Calculated properties

r2SCAN gives La6IrO12 in R-3, No. 148 a degree of cancellation of the positive thermal expansivity contribution by negative-γ phonon modes at room temperature (r2SCAN meta-GGA) of 0.00 % and a direction-averaged CLTE at room temperature (full QHA with r2SCAN) of 9.1 ppm/°C.
r2SCAN predicts that GdIrAl2 in Cmcm, No. 63 has a degree of cancellation of the positive thermal expansivity contribution by negative-γ phonon modes at room temperature (r2SCAN meta-GGA) of 0.00 % and a direction-averaged CLTE at room temperature (full QHA with r2SCAN) of 8.6 ppm/°C.